- Sr2YScAg4Zn4 [No. 12]: GGA-PBEsol lowest optical phonon frequency at Γ (imaginary shown as negative) 52.56 cm⁻¹
- CsWSO6 [P312]: PET-OMat-S (machine-learned potential) second-order elastic constant C44 12.43 GPa, Poisson's ratio (Hill) 0.333, polycrystalline P-wave velocity 4.334 km/s, isotropic aggregate V_S 2.167 km/s, Debye temperature from elastic constants 284.9 K
- Mn2AlO4 [Pnma]: r2SCAN+U distance to the convex hull 95 meV atom⁻¹, D_calc 4.25 g/cm³
- SrNiIrSn2 [No. 119]: r²SCAN plasma energy ħω_p 3.95 eV, root mean square (RMS) electron velocity on the Fermi surface 4.86 ×10⁵ m/s, product of resistivity and mean free path 17.0 ×10⁻¹⁶ Ω m², lowest Drude plasma frequency 3.91 eV, highest plasma frequency ω_p in any direction 4.02 eV, resistivity–mean free path product along the best axis 16.1 ×10⁻¹⁶ Ω m²
- Sr8Pt2In [No. 12]: r²SCAN electronic DOS at the Fermi energy 0.81 per eV per atom
- TlCaAl3Si5O16 [P-1]: r2SCAN+rVV10 Wulff-averaged surface energy 0.57 J m-2, dominant facet family's share of the equilibrium crystal shape (ECS) area 65 %, flatness of the equilibrium crystal habit 3.66, elongation ratio of the Wulff shape 1.24, Wulff shape sphericity Ψ 0.66, 5 nm particle formation energy -2.980 eV per atom
- CeBeH5 [Imm2]: r²SCAN Ce atomic magnetic moment μ(Ce) 0.91 μB
- Ba2La2NiTe2O12 [No. 148], (10-17) facet, O-terminated, with O, half a plane of Ni, BaLa, TeO, O and O beneath: r2SCAN+U filled surface-state position with respect to the VB maximum 0.17 eV, E_CBM − E_SS (lowest unoccupied surface state) 0.68 eV, isotropic surface stress f (tensile positive) 0.7 N/m
- silicon ditelluride [No. 72], +1.5% biaxial (001) strain at constant perpendicular cell length: LDA lowest optical phonon frequency at Γ (imaginary shown as negative) 42.64 cm⁻¹
- Hf6PtAu [No. 200]: r²SCAN first-neighbor distance r(Hf–Hf) 2.68 angstrom, d_NN(Hf–Pt) 3.02 angstrom, d_NN(Hf–Au) 3.03 angstrom
- MnS2 [R-3m]: rVV10 lowest optical phonon frequency at Γ (imaginary shown as negative) 239.8 cm⁻¹
- AgFe2Cl8 [No. 12]: r2SCAN+U+rVV10 separation of the two highest valence bands in the VBM spin channel 0.05 eV